[r²SCAN] Y₅Rh₄Ir (P4/mmm, #123), (001) face, outermost layer Y, subsurface Ir and, on the other side, outermost layer Rh, subsurface Y, Rh, Y, Rh, Y and Rh: mean surface excess energy per unit area = 1.88 J m-2, tensile surface stress averaged over both faces and all in-plane directions = -0.7 N/m
[r²SCAN] BaAu₄Sn₄ (C2/m, #12): ε2 at 3 eV excluding the intraband (Drude) term = 11, ε2 at 5 eV excluding the intraband (Drude) term = 5.0
[rVV10] Cu₂HfTe₃ (P2₁/m, #11): density of states N(E) averaged over approximately EF ± 0.4 eV = 0.154 states/eV per atom, G_VRH = 13.74 GPa, modulus of elasticity (Hill average) = 35.59 GPa, νH = 0.295
[r²SCAN] Mg₂Pd₅Te (Pbam, #55): atomic volume = 16 Å³/atom